First-principles data

C14H10Cl2Fe2O4Si (space group C2/c, no. 15)
functional: r²SCAN+rVV10
electric field gradient (EFG) V_zz at iron nuclei: 8.41 ×10²¹ V/m²
η_Q(Fe): 0.46
electric field gradient (EFG) V_zz at silicon nuclei: -6.23 ×10²¹ V/m²
η_Q(Si): 0.72
electric field gradient (EFG) V_zz at chlorine nuclei: 17.5 ×10²¹ V/m²
η_Q(Cl): 0.09

Ca4IrO6 (space group R-3c, no. 167)
functional: DFT (r2SCAN)
temperature derivative of thermal pressure in the a direction at 300 K: 4.1 MPa/K
b-axis thermal pressure coefficient at 300 K: 4.1 MPa/K
∂P_c/∂T at constant strain at 300 K: 5.6 MPa/K

Li3LaPu2S6 (space group C2/m, no. 12)
functional: hybrid DFT (HSE06)
calculated direct band gap: 2.53 eV

SrTa2N4 (space group P21/c)
functional: hybrid DFT (HSE06)
formation energy: -1.18 eV/atom

ScZr6NbN8 (space group Fm-3m, no. 225)
functional: DFT-PBEsol
mass density: 7.18 g/cm^3
E_compound − E_competing phases: 37 meV/atom
D(E_F): 0.33 per eV per atom

MgIrIn2 (space group Cmcm)
functional: DFT (r2SCAN)
elastic shear modulus: 28.9 GPa
elastic modulus: 78.7 GPa
Poisson's ratio: 0.36
mass density: 9.14 g/cm^3
bulk modulus of elasticity: 91.9 GPa
universal anisotropy index A^U: 2.0

NbCu2 (space group I4/mmm, no. 139), on the lattice of MoCu2
functional: hybrid DFT (HSE06)
average DOS within approximately ±0.2 eV of the Fermi level: 0.508 states/eV per atom
average Fermi velocity: 6.814 10⁵ m/s
VRH shear modulus G: 45.60 GPa
Hill-averaged Young's modulus: 127.2 GPa
c11: 326.6 GPa
c12: 139.3 GPa

Rh2Ir3Pt2 (space group Cmmm, no. 65)
functional: DFT (r2SCAN)
unscreened free-carrier plasma energy ħω_p: 6.01 eV
smallest principal Drude plasma energy ħω_p: 4.74 eV
−Re(ε)/Im(ε) at a wavelength of 633 nm: 0.86
opaque-surface solar absorptance α_sol: 20 %
luminous transmittance of a 10 nm thick film: 10 %
hyperbolic window width: 0.00 eV

Li3Ga(BO3)2 (space group P-1)
functional: DFT (r2SCAN)
strongest infrared line wavenumber: 1181 cm⁻¹
integrated IR intensity (strongest peak): 1622 km/mol
total infrared absorption intensity: 7886 km/mol
largest ω_LO among the polar modes: 1477 cm⁻¹

ordered Cd0.625Hg0.375S (space group P3m1, no. 156), P3m1 order with 25% unlike pairs
functional: DFT (LDA)
formation energy: -0.51 eV/atom

Sc2MgAu2 (space group P4/mbm)
functional: DFT (r2SCAN)
reflectance at 450 nm: 55 %
reflectance at 550 nm: 59 %
reflectance at 633 nm: 58 %
reflectance at 650 nm: 59 %

Pd4Au3Sn (space group I4/mmm, no. 139)
functional: DFT (r2SCAN)
N(E_F): 0.37 per eV per atom